Calculated properties

| Crystal | Space group | Theory | Result |
|---|---|---|---|
| rock-salt InN | - | vdW-DF3-opt2 | unit cell volume (8 atoms) 102.0 Å³ |
| GaBaSi5O2N7 | #1 | DFT (r2SCAN) | conventional cell volume (Z = 1) 198.1 Å³; volume per atom 12.38 Å³ |
| gold antimonide AuSb | #63 | DFT-PBEsol | cell volume V 194.3 Å³; number of atoms in the cell 8 |
| Li4MnO3 | I-4m2 | DFT (r2SCAN) | cell volume V (16 atoms) 147.7 Å³ |
| GaMgSbTe | #160 | r2SCAN+rVV10 | cell volume (hexagonal axes) 1110 Å³; number of atoms in the cell 36 |
| C54 TiGe2 | #70 | DFT (r2SCAN) | unit cell volume 380.2 Å³; number of atoms in the cell 24 |
| FeSi-type RuGe | - | DFT (r2SCAN) | unit cell volume 114.4 Å³; number of formula units Z 4 |
| sodium copper fluoride Na2CuF4 | #14 | DFT-PBE | cell volume (14 atoms) 181.4 Å³; volume per atom 12.95 Å³ |
| 2H-Si0.5Ge0.5 | - | GFN1-xTB (tight binding) | volume of the unit cell (4 atoms) 92.64 Å³; volume per atom 23.16 Å³ |
| Cu3TeS3Cl | #160 | DFT-PBE | cell volume V (hexagonal axes, Z = 3) 494.8 Å³; volume per atom 20.61 Å³ |
| GdRh4B4 | P42/nmc | PBE+U | unit cell volume (18 atoms) 213.5 Å³ |
| CuC2N2Te2 | #12 | PBE+D3(BJ) | unit-cell volume (Z = 2) 281.4 Å³ |
| cesium sodium scandium chloride CsNa2ScCl6 | #146 | hybrid DFT (HSE06) | unit cell volume (hexagonal axes) 872.4 Å³; number of atoms in the cell 30 |
| ScAlN2 | P-4m2 | DFT-PBEsol | conventional cell volume 49.58 Å³; number of atoms in the cell 4 |
| Al3GaB2As6 | #156 | PET-OMAD-S (machine-learned potential) | unit cell volume 235.9 Å³; number of formula units Z 1 |
| Ti-Co-Pd compound Ti6CoPd | #200 | MACE-MPA-0 (machine-learned potential) | cell volume V (Z = 1) 123.0 Å³ |
| Fe-Pd compound Fe3Pd8 | #12 | r2SCAN+rVV10 | volume of the conventional unit cell 311.3 Å³; number of atoms in the cell 22; volume per atom 14.15 Å³ |
| α-LiAlH4 | P21/c | DFT (r2SCAN) | unit cell volume 269.3 Å³; number of formula units Z 4 |
| AlIn3Si2S2 | C2 | mBEEF | unit cell volume (16 atoms) 413.6 Å³ |
| SnZnCu2SeSTe2 | #8 | hybrid DFT (HSE06) | unit-cell volume (16 atoms) 403.8 Å³ |
| strontium zinc titanium oxide Sr2ZnTiO5 | #46 | DFT (r2SCAN) | unit cell volume (36 atoms) 486.4 Å³ |
| V11Ru | Immm | PET-MAD-S 1.6 (machine-learned potential) | unit-cell volume (24 atoms) 321.0 Å³ |
| SnAsSe3 | #186 | r2SCAN+D3(BJ) | volume of the conventional unit cell 244.2 Å³; number of formula units Z 2 |
| Au2Ga2SiO4 | P1 | DFT (r2SCAN) | volume of the unit cell (Z = 8) 1023 Å³ |